[PBEsol+D3(BJ)] cubic perovskite CsHgF3: cell volume V (Z = 1) = 91.11 Å³, volume per atom = 18.22 Å³
[r2SCAN] TaNb2CN2 (P3m1): cell volume V (6 atoms) = 66.30 Å³, volume per atom = 11.05 Å³
[r2SCAN+rVV10] CsAg (Pm-3m): cell volume V = 82.00 Å³, number of formula units Z = 1
[PBEsol+D3(BJ)] BiSbSeTe2 (P2/m): cell volume V (Z = 2) = 291.5 Å³
[PET-OMAD-S+D3(BJ) (machine-learned potential)] LiAuI4 (P21/c): cell volume V (Z = 2) = 350.9 Å³
[PBEsol] CaFeRuGe2 (I-4m2): cell volume V = 169.0 Å³, number of formula units Z = 2
[r2SCAN] MoNi4P (P-62m): cell volume V (Z = 3) = 205.7 Å³
[r2SCAN] CdZn3S4 (R3m): cell volume V (hexagonal axes) = 502.2 Å³, number of formula units Z = 3
[MACE-MPA-0 (machine-learned potential)] Ga3PAs2 (I4/mmm): cell volume V = 218.2 Å³, number of atoms in the cell = 12
[HSE06+D3] Cd2SbAs (Pca21): cell volume V = 401.6 Å³, number of formula units Z = 4
[r2SCAN] MoMnFeAl (F-43m): cell volume V = 198.3 Å³, number of atoms in the cell = 16, volume per atom = 12.40 Å³
[Stillinger-Weber (force field)] Hg8SeS3Te4 (C2): cell volume V = 943.6 Å³, number of atoms in the cell = 32
[r2SCAN] LaMg2In (F-43m): cell volume V = 419.5 Å³, number of formula units Z = 4
[PET-OMAD-S (machine-learned potential)] orthorhombic lead fluoride: cell volume V = 189.2 Å³, number of atoms in the cell = 12
[HSE06] Li2ZnGeO4 (I-4): cell volume V = 173.8 Å³, number of atoms in the cell = 16
[r2SCAN+U] ZrTiO3 (Cc): cell volume V = 969.6 Å³, number of atoms in the cell = 80, volume per atom = 12.12 Å³
[PBE] CrB-type calcium monosilicide (Cmcm): cell volume V = 190.0 Å³, number of formula units Z = 4
[PBEsol] Pb2Sb2O7 (C2/m): cell volume V (22 atoms) = 403.0 Å³
[MACE-MPA-0 (machine-learned potential)] UBi2 (Pnma): cell volume V (Z = 4) = 361.0 Å³
[r2SCAN] Sc2Ir2B (C2/m): cell volume V (Z = 4) = 295.4 Å³, volume per atom = 14.77 Å³
[r2SCAN] Nb3Zr3GeSi2 (P-62m): cell volume V (Z = 1) = 165.3 Å³
[PBEsol] CdGa2GeN4 (I-42m): cell volume V (16 atoms) = 194.7 Å³
[r2SCAN+rVV10] RbK2F7 (C2/m): cell volume V (20 atoms) = 314.0 Å³
[PBE] SnGe6SeTe6 (Cm): cell volume V = 790.1 Å³, number of formula units Z = 2